Computed values

Formula	Space group	Functional	Heat capacity Cv at 50 K [J/(mol K)]	Heat capacity Cv at 100 K [J/(mol K)]	Heat capacity Cv at 200 K [J/(mol K)]	Heat capacity Cv at 298 K [J/(mol K)]	Heat capacity Cv at 600 K [J/(mol K)]	Heat capacity Cv at 1000 K [J/(mol K)]
strontium manganese oxide (Sr2MnO4)	I4/mmm, tetragonal	r2SCAN+U	18.9	60.2	115.5	141.4	164.5	170.8